First-principles data

| crystal | symmetry | functional | result |
|---|---|---|---|
| CmSb3O9 | Cmcm | r2SCAN | antimony 5p occupation number per atom 1.1; mean energy of the filled antimony 5p states measured from the valence band edge -4.82 eV; oxygen 2p occupation number per atom 5.0; mean energy of the filled oxygen 2p states measured from the valence band edge -2.53 eV |
| YZr5 | P-62m | r2SCAN | yttrium 4d occupation number per atom 2.2; mean energy of the filled yttrium 4d states measured from the Fermi level -1.43 eV; zirconium 4d occupation number per atom 3.1; mean energy of the filled zirconium 4d states measured from the Fermi level -1.32 eV |
| Tb2Co(SO4)2(TeO3)2 | P-1 | r2SCAN+U | terbium 5d occupation number per atom 1.1; mean energy of the filled terbium 5d states measured from the valence band edge -4.12 eV; cobalt 3d occupation number per atom 7.2; mean energy of the filled cobalt 3d states measured from the valence band edge -2.27 eV; tellurium 5s occupation number per atom 1.3; mean energy of the filled tellurium 5s states measured from the valence band edge -8.33 eV |
| LaCu4Au | F-43m | r2SCAN | lanthanum 5d occupation number per atom 2.9; mean energy of the filled lanthanum 5d states measured from the Fermi level -2.90 eV; lanthanum 4f occupation number per atom 0.2; mean energy of the filled lanthanum 4f states measured from the Fermi level -2.54 eV; copper 3d occupation number per atom 9.7; mean energy of the filled copper 3d states measured from the Fermi level -2.99 eV |
| CaCd2Cl6 | R3 | r2SCAN+rVV10 | cadmium 4d occupation number per atom 10; mean energy of the filled cadmium 4d states measured from the valence band edge -6.38 eV; chlorine 3p occupation number per atom 5.7; mean energy of the filled chlorine 3p states measured from the valence band edge -1.19 eV |
| Y3Cu3Ga8 | Immm | r2SCAN | yttrium 4d occupation number per atom 2.2; mean energy of the filled yttrium 4d states measured from the Fermi level -2.81 eV; copper 3d occupation number per atom 9.7; mean energy of the filled copper 3d states measured from the Fermi level -3.64 eV; gallium 4s occupation number per atom 1.0; mean energy of the filled gallium 4s states measured from the Fermi level -7.28 eV |
| La8Ga2Bi | C2/m | r2SCAN | gallium 4p occupation number per atom 2.0; mean energy of the filled gallium 4p states measured from the Fermi level -1.38 eV; bismuth 6s occupation number per atom 1.6; mean energy of the filled bismuth 6s states measured from the Fermi level -11.00 eV; bismuth 6p occupation number per atom 3.5; mean energy of the filled bismuth 6p states measured from the Fermi level -2.72 eV |
| In2WO6 | P212121 | r2SCAN | oxygen 2p occupation number per atom 4.9; mean energy of the filled oxygen 2p states measured from the valence band edge -2.13 eV |
| LiScCoSb | F-43m | r2SCAN | scandium 3d occupation number per atom 2.2; mean energy of the filled scandium 3d states measured from the valence band edge -1.65 eV; cobalt 3d occupation number per atom 8.1; mean energy of the filled cobalt 3d states measured from the valence band edge -1.01 eV; antimony 5s occupation number per atom 1.5; mean energy of the filled antimony 5s states measured from the valence band edge -10.31 eV |
| BaRh2Ge2 | P21/c | r2SCAN | germanium 4p occupation number per atom 2.9; mean energy of the filled germanium 4p states measured from the Fermi level -3.23 eV |
| PtAu5 | Cmmm | r2SCAN | platinum 5d occupation number per atom 9.2; mean energy of the filled platinum 5d states measured from the Fermi level -2.47 eV; gold 5d occupation number per atom 9.7; mean energy of the filled gold 5d states measured from the Fermi level -4.23 eV |
| Mg5Au | Cmmm | r2SCAN | gold 5d occupation number per atom 9.8; mean energy of the filled gold 5d states measured from the Fermi level -5.10 eV |